Calculated properties

AlB₂P₂Sb in P3m1, #156 was studied in PBEsol, where its unit cell volume (6 atoms) equals 99.52 Å³. Within TM, HfZr3N in Pm-3m is found to have a unit cell volume of 93.15 Å³ and a number of formula units Z of 1. Within HSE06, InNbTaC in P6̄m2, #187 is found to have a unit cell volume of 124.3 Å³, a number of formula units Z of 2 and a volume per atom of 15.53 Å³. TaGe2 in I4/mmm was studied in LDA, where its unit cell volume (6 atoms) equals 93.22 Å³ and its volume per atom equals 15.54 Å³. Within r²SCAN+D4, CdZn4O5 in I-4 is found to have a unit cell volume (20 atoms) of 249.0 Å³. InSb (indium(III) antimonide) was studied in PBEsol, where its unit cell volume equals 277.4 Å³ and its number of atoms in the cell equals 8. Cu₅Ag₄Co in P3m1, #156 was studied in EAM (force field), where its unit cell volume (10 atoms) equals 142.8 Å³. Within PBEsol, Hg₄CdSe₃Te₂ in Imm2, #44 is found to have a unit cell volume of 619.0 Å³, a number of atoms in the cell of 20 and a volume per atom of 30.95 Å³. AmCrBa₂O₆ in Fm3̄m, #225 was studied in r²SCAN+U, where its unit cell volume equals 565.6 Å³ and its number of atoms in the cell equals 40. Within r2SCAN, Co₅CrAs in P4/mmm, #123 is found to have a unit cell volume of 83.72 Å³, a number of formula units Z of 1 and a volume per atom of 11.96 Å³. Hf6Ga3Ge6SiTe2 in I-4m2 was studied in r²SCAN+rVV10, where its unit cell volume equals 667.4 Å³ and its number of atoms in the cell equals 36. ICl₃ (iodine(III) chloride) in P1̄, #2 was studied in r²SCAN+D4, where its unit cell volume (8 atoms) equals 244.2 Å³ and its volume per atom equals 30.53 Å³. AgCdPt₃ in P2/m, #10 was studied in PBEsol, where its unit cell volume equals 158.2 Å³ and its number of formula units Z equals 2. Within LDA, NiPd₂Si₆ in P3̄m1, #164 is found to have a unit cell volume (9 atoms) of 132.6 Å³ and a volume per atom of 14.74 Å³. Within PET-OMAD-S (machine-learned potential), Cu₄LaSrSi₄ in Cmmm, #65 is found to have a unit cell volume (Z = 2) of 332.9 Å³. Within r²SCAN+rVV10, PdCoCs₂F₆ in I4/mmm, #139 is found to have a unit cell volume of 310.0 Å³ and a number of atoms in the cell of 20.